Formula & Symmetry & System & Method & Remark & Result \\
\hline
Cu3TaS3Te & R3m & +2.25% shear strain between [0001] and [1-100] & PET-MAD-S 1.6 (machine-learned potential) & - & lowest Γ-point phonon frequency excluding acoustic modes (imaginary reported as negative) 72.09 cm^-1 \\
Pt5 Ta1 & Cmmm & - & r²SCAN & - & C$_{abs}$/V of a small sphere in water (400–700 nm) 8.7 μm²/μm³; C$_{abs}$/V of a small sphere in water (700–1350 nm) 3.8 μm²/μm³ \\
Au1 Nb6 Pd1 & Pm$\bar{3}$ & - & r²SCAN & - & B$_{0}$ 194 GPa \\
F4 Zr1 & P2$_{1}$/c & $\mathrm{H_{i}}$, in the growth that favours it most & r²SCAN with HSE06 band edges & - & ΔH$_{f}$ (E$_{F}$ = E$_{VBM}$ + E$_{g}$/2) 0.01 eV \\
Au1 Ni1 Ta1 Ti1 & P4mm & - & PET-OMat-S (machine-learned potential) & - & Voigt–Reuss–Hill shear modulus 69.81 GPa; E$_{VRH}$ 184.1 GPa; C$_{11}$ 227.5 GPa; C$_{12}$ 162.7 GPa; C$_{13}$ 125.5 GPa; C$_{33}$ 241.7 GPa \\
As2 Cd1 O6 & P$\bar{3}$1m & - & MS2 & doubtful: it includes the strain energy of another functional's geometry & E$_{form}$ -1.3 eV atom⁻¹ \\
Na5PaO5 & C2/m & - & r²SCAN & - & E$_{form}$ -2.4 eV atom⁻¹ \\
CdS & P63mc & (21-30) surface, ending in half a plane of CdS over CdS & r²SCAN+rVV10 & - & filled surface-state position with respect to the VB maximum 0.22 eV; average surface stress (f$_{xx}$ + f$_{yy}$)/2 (positive in tension) 0.1 N/m \\
(010) Ag1 Cu1 Sn1 Te3 surface & P2$_{1}$/m & 4.3 Å film & HISS & doubtful: this k-mesh is coarse for a metal & surface electron affinity χ 4.5 eV \\
In1 Rh6 Ti5 & P2/m & - & r²SCAN & - & V$_{zz}$ at the In nucleus -4.32 ×10²¹ V/m²; EFG asymmetry parameter η at the In site 0.61; magnitude of C$_{Q}$(In) 80.7 MHz; max. NQR freq. (In) 13.0 MHz \\
Hg3Se2S & Cc & electrons & r²SCAN+SOC & The undoped crystal's own electrons and holes change the coefficient by 10 μV/K or more up to 10¹⁸ per cm³ at 300 K, up to 10¹⁹ at 600 K and up to 10¹⁹ at 900 K, and the second set's often at heavier doping and lower temperature too. Those values hang on the gap, and on giving electrons and holes the same relaxation time. r2SCAN can close a real gap. HSE06 gives these bands no gap & thermopower at 900 K for a doping level of 1e+18 cm⁻³ -37 μV K⁻¹; thermopower at 900 K for a doping level of 1e+19 cm⁻³ -56 μV K⁻¹; thermopower at 900 K for a doping level of 1e+20 cm⁻³ -66 μV K⁻¹ \\
Cu4 Ir1 & Immm & on the lattice of IrNi4 & PBEsol & - & average nearest-neighbor distance ⟨d$_{NN}$⟩ 2.423 angstrom; mean distance between the copper site and the 12 closest atoms 2.506 angstrom \\
Al1 Rh2 Zn1 & P4/mmm & - & SCAN & - & E$_{form}$ -0.9 eV atom⁻¹ \\
W4 Zr5 & I4/mmm & - & PET-OMAD-S (machine-learned potential) & without LO-TO splitting & highest Γ-point phonon frequency 202 cm^-1 \\
Ge2 Ir3 La1 & P6/mmm & - & r²SCAN & - & V$_{zz}$ at the La nucleus 7.78 ×10²¹ V/m²; EFG asymmetry parameter η at the La site 0.00; magnitude of C$_{Q}$(La) 38.7 MHz; max. NQR freq. (La) 8.30 MHz; V$_{zz}$ at the Ge nucleus -7.18 ×10²¹ V/m²; EFG asymmetry parameter η at the Ge site 0.00 \\
1T-ZrTe$_{2}$ & - & +1.2% shear strain between [11-20] and [1-100] & optPBE-vdW & - & density of states within about 0.2 eV of the Fermi energy 0.305 states/eV per atom; mean carrier speed at the Fermi energy 4.035 10⁵ m/s; ΔE vs. the undeformed cell 0.413 meV/atom; shear component of the stress tensor 0.334 GPa \\
Ni8Zn36Ga5 & P-43m & - & r²SCAN & - & elastic constant C$_{11}$ 225 GPa; elastic constant C$_{12}$ 59.3 GPa; elastic constant C$_{44}$ 56.3 GPa \\
AuSbO3 & C2/m & - & r²SCAN+SOC & The undoped crystal's own electrons and holes change the coefficient by 10 μV/K or more up to 10²⁰ per cm³ at 300 K, up to 10²⁰ at 600 K and up to 10²¹ at 900 K, and the second set's often at heavier doping and lower temperature too. Those values, of which some even have their sign reversed, hang on the overlap, and on giving electrons and holes the same relaxation time. r2SCAN can close a real gap. HSE06 gives these bands a gap of 0.44 eV & intrinsic thermopower along the third most conductive direction at room temperature -36 μV K⁻¹; intrinsic thermopower along the third most conductive direction at 600 K -33 μV K⁻¹; intrinsic thermopower along the third most conductive direction at 900 K -35 μV K⁻¹ \\
MnRhGe & Ima2 & - & r²SCAN & - & B$_{0}$ 155 GPa \\
Fe1 Ru2 Ta1 & P4/mmm & - & r²SCAN & - & bare conduction-electron plasma energy E$_{p}$ 3.78 eV; smallest principal Drude plasma energy ħω_p 2.56 eV; lowest plasmon energy 14.97 eV; opaque-surface solar absorptance α$_{sol}$ 42 %; luminous transmittance T$_{lum}$ for a 10 nm thin film 11 %; spectral width of the hyperbolic regime 0.00 eV \\
Ga1 N1 O1 Zn1 & Pca2$_{1}$ & - & AK13 & - & calculated energy gap 2.3 eV \\
B3 N2 Sb1 & Fmm2 & - & r²SCAN+D3(BJ) & - & density of states within about 0.2 eV of the Fermi energy 0.153 states/eV per atom \\
Ti3Mn3O & P31m & 1 + 1 superlattice & HSE06 & doubtful & calculated energy gap 0.0 eV \\
Bi2 Ca1 Mn1 & P4/nmm & dilute Cu impurity & r²SCAN+rVV10 & it replaces Mn & ΔH$_{sol}$ at saturation 0.48 eV; ΔV -7.2 Å³ per solute atom \\
Ba1 Co1 La1 Nb1 O6 & P1 & - & r²SCAN+U & - & energy separation to the next valence band of the same spin 0.07 eV \\
Eu1 Ge2 Pd1 Ru1 & I$\bar{4}$m2 & - & PBEsol+SOC & - & highest spin moment of any atom 6.440 μB; maximum absolute m$_{orb}$ over all atomic sites 0.389 μB \\
Al1 Co1 Ru1 V1 & F$\bar{4}$3m & - & r²SCAN & - & normalized volume derivative of the magnetic moment, (V/M)(dM/dV) 1.63; bulk modulus of elasticity 218 GPa \\
scheelite CaWO$_{4}$ & - & +1% biaxial strain in the (100) plane & HSE06 & - & calculated minimum vertical band gap 5.566 eV \\
CmPt$_{2}$Sn & P6$_{3}$/mmc & - & r²SCAN & - & maximum ρλ over the transport axes 26.8 ×10⁻¹⁶ Ω m² \\
As1 Cu1 Se1 Te1 & Pnma & - & HSE06 & - & calculated energy gap 0.5 eV \\
Nb1 Rb1 Te2 & P$\bar{6}$m2 & - & r²SCAN+rVV10 & - & energy above hull (E$_{hull}$) 71 meV/atom; atomisation energy per atom 3.93 eV atom⁻¹; ρ$_{calc}$ 6.19 g/cc; formation enthalpy with spin-orbit coupling -0.766 eV atom⁻¹ \\
Bi2 Mg1 O4 & C2/m & $\mathrm{Bi_{i}}$, in the growth that favours it most & r²SCAN with HSE06 band edges & - & E$_{f}$(q = +3, E$_{F}$ = E$_{VBM}$) -3.13 eV; E$_{f}$(q = +1, E$_{F}$ = E$_{VBM}$) 2.24 eV; E$_{f}$(q = 0, E$_{F}$ = E$_{VBM}$) 4.62 eV; E$_{f}$(q = -1, E$_{F}$ = E$_{VBM}$) 6.90 eV; E$_{f}$(q = -2, E$_{F}$ = E$_{VBM}$) 10.57 eV \\